DFT results

- Al36IrB11N48 [P1]: r²SCAN cell volume V (Z = 1) 926.4 Å³, volume per atom 9.650 Å³
- monoclinic Pd8CuAu2 intermetallic [C2/m]: r²SCAN cell volume V (Z = 2) 332.9 Å³
- orthorhombic titanium cobalt silicide (TiCoSi) [Pnma]: PBE cell volume V (Z = 4) 156.8 Å³
- Hg2Li2SrP2 [R-3m]: LDA cell volume V (hexagonal axes, 21 atoms) 406.2 Å³
- orthorhombic strontium lead hafnium oxide (SrPb2Hf3O9) [Cmmm]: MACE-MPA-0 (machine-learned potential) cell volume V (Z = 2) 429.4 Å³
- monoclinic ordered AgInTe0.5Se1.5 [C2]: HISS cell volume V 468.0 Å³, number of atoms in the cell 16
- LiBH4 phase III: r²SCAN cell volume V (24 atoms) 200.2 Å³
- orthorhombic Ti4CN3 [Pmmm]: PET-MAD-S 1.6 (machine-learned potential) cell volume V 77.79 Å³, number of atoms in the cell 8
- cubic Mn [I-43m]: PET-OMat-S (machine-learned potential) cell volume V (58 atoms) 646.9 Å³
- Cr2Ni3Rh4 [C2/m]: r²SCAN cell volume V 228.1 Å³, number of formula units Z 2, volume per atom 12.67 Å³
- 3C-SiC [F-43m]: revPBE cell volume V (8 atoms) 85.58 Å³
- orthorhombic hafnium zirconium manganese germanide (HfZrMn3Ge4) [Fmm2]: MACE-MPA-0 (machine-learned potential) cell volume V (Z = 4) 562.9 Å³, volume per atom 15.64 Å³